cubic YMn2H6 (F-43m); r2SCAN meta-GGA; cell volume V 293.8 Å³; number of formula units Z 4
orthorhombic V2MnSi6 (C222); r2SCAN meta-GGA; cell volume V 217.8 Å³; number of atoms in the cell 18
cubic Sr2HfFeO6 (Fm-3m); CHGNet 0.3.0 (machine-learned potential); cell volume V 521.2 Å³; number of atoms in the cell 40; volume per atom 13.03 Å³
KCdCo2Cl8 (P-1); r2SCAN+U+rVV10; cell volume V (12 atoms) 299.5 Å³
hexagonal Cr2B5 (P-6m2); DFT (PBE); cell volume V (7 atoms) 53.27 Å³
BaCaO2 (P4/mmm); HSE06 hybrid DFT; cell volume V (4 atoms) 71.81 Å³
monoclinic SnO2 (Cc); vdW-DF-cx; cell volume V 486.0 Å³; number of atoms in the cell 24
hexagonal Rb3Fe2F9 (P6_3/mmc); PBE+U; cell volume V 489.2 Å³; number of atoms in the cell 28; volume per atom 17.47 Å³
trigonal MoPt2Se3Te3 (P3m1); r2SCAN+rVV10; cell volume V 213.4 Å³; number of formula units Z 1
cubic Y3Ga3V2O12 (Ia-3d); r2SCAN meta-GGA; cell volume V 1875 Å³; number of formula units Z 8
tetragonal Sc2ZnSi (P4/mmm); DFT (PBEsol); cell volume V (4 atoms) 70.25 Å³
hexagonal Sm3CuGeS7 (P6_3); r2SCAN meta-GGA; cell volume V (Z = 2) 510.2 Å³; volume per atom 21.26 Å³